Computed values

When the rubidium silver mercury fluoride RbAg2Hg2F7 (Immm) is calculated with r2SCAN, the me* is 0.42 m_e. When Cd2Si2As3P (C2) is calculated with Boltzmann equation in the hybrid HSE06, the fractional contribution of the wave-like channel to κph at room temperature (BTE, HSE06 force constants) is 0.64 %, the ratio of κL along the most conductive direction to that along the least conductive at room temperature (Boltzmann transport, HSE06) is 1.19, the HSE06-BTE phonon thermal conductivity at room temperature, minimised over all directions is 8.41 W/(m·K), the average phonon linewidth as a percentage of frequency at room temperature from a BTE calculation at the HSE06 level is 0.92 % and the HSE06 lattice thermal conductivity κ_lat at room temperature, averaged over x, y and z is 9.19 W/(m·K). We ran HSE06 on Y vacancy in LuY3O6 (C2) (site 4c at 0.0 0.28 0.25) and found that its (+2/+1) thermodynamic transition level above the valence band edge is 0.54 eV, its (+2/+1) thermodynamic transition level below the conduction band edge is 5.05 eV, its (+1/0) thermodynamic transition level above the valence band edge is 1.27 eV, its donor ionization energy (+1/0) is 4.32 eV, its (-2/-3) thermodynamic transition level above the valence band edge is 1.64 eV and its (-2/-3) thermodynamic transition level below the conduction band edge is 3.95 eV. When the palladium gallium germanide Pd5Ga2Ge (Pbam) is calculated with r2SCAN, the energy width ΔE of the hyperbolic window is 0.00 eV and the absorptive part ε2 of the interband dielectric function averaged from 800 to 2500 nm is 42. When Sr8BiSb2AsBr4 (Pm) is calculated with MACE-MPA-0 (machine-learned potential), the speed of sound (shear waves, polycrystal) is 1.619 km s⁻¹ and the ΘD (elastic) is 160.3 K. When CoPt3Ni4 intermetallic (P4/mmm) is calculated with WC (remark: doubtful: it includes the strain energy of another functional's geometry), the formation energy from the elements is -0.04 eV atom⁻¹. We ran r²SCAN with HSE06 band edges on a Mo gate on a-Al2O3 (remark: a learned potential made the glass; doubtful) and found that its EF − Ev at the interface is 4.40 eV. We ran HSE06 on the sodium iron uranium nitride NaFeUN3 (P21/m) and found that its calculated band gap Eg is 2.28 eV. We ran r2SCAN on Y3NiIr2In3 intermetallic (P-62m) and found that its Fermi-level density of states g(EF) in the presence of SOC is 0.56 per eV per atom. We ran r2SCAN on Ca2Ag4Ga3Al intermetallic (P-4m2) and found that its density of states at the Fermi energy is 0.46 per eV per atom. We ran r²SCAN+rVV10 on the barium strontium calcium selenide BaSr2CaSe4 (P2/m) (for T = 600 K) and found that its 100 × F_cubic/F_harmonic at classical thermal displacements is 26, its four-phonon percentage of the total scattering rate of heat-carrying phonons is 16 and its off-diagonal contribution to lattice thermal conductivity in percent is 10. We ran r2SCAN on CaPdO3 (Imma) and found that its electric field gradient (EFG) Vzz at calcium nuclei is -3.18 ×10²¹ V/m², its calcium electric field gradient (EFG) asymmetry parameter is 0.45, its Ca quadrupolar coupling constant CQ (absolute value) is 3.14 MHz and its highest ν_NQR(Ca) is 0.659 MHz.